1. AlSiS$_{3}$ [P$\bar{3}$1m]: PBEsol static relative permittivity 11.6